Pt3Ni2Ag [P4/mmm] by PET-OMat-S (machine-learned potential) => conventional cell volume (6 atoms) 86.32 Å³
Ni5Ti3O12 [R-3] by r2SCAN+U => conventional cell volume (hexagonal axes, 120 atoms) 1186 Å³
NiGeO3 [R3c] by r2SCAN50 (remark: not the ground state) => conventional cell volume (hexagonal axes, Z = 6) 271.2 Å³, volume per atom 9.040 Å³
Fe3Co2Mn [P-3m1] by LDA => conventional cell volume (6 atoms) 62.46 Å³, volume per atom 10.41 Å³
La3TaPd12 [P4/mmm] by r²SCAN => conventional cell volume 282.6 Å³, number of atoms in the cell 16, volume per atom 17.66 Å³
TiV2NbO8 [C222] by r²SCAN => conventional cell volume 279.9 Å³, number of formula units Z 2
KIn2P2 [P2/m] by r²SCAN => conventional cell volume (Z = 2) 284.8 Å³, volume per atom 28.48 Å³
NaAuSe [P4/nmm] by PBEsol => conventional cell volume 136.9 Å³, number of atoms in the cell 6
RuCu7 [Fm-3m] by GFN1-xTB (tight binding) => conventional cell volume (32 atoms) 443.9 Å³
NaPb [Pm-3m] by PET-OMat-S (machine-learned potential) => conventional cell volume 57.42 Å³, number of formula units Z 1
VMoMnGe [F-43m] by MACE-MPA-0 (machine-learned potential) (remark: not the ground state) => conventional cell volume 216.7 Å³, number of formula units Z 4
Zn4Ga7O4N7HF [Pm] by HSE06+D3 => conventional cell volume (Z = 2) 534.2 Å³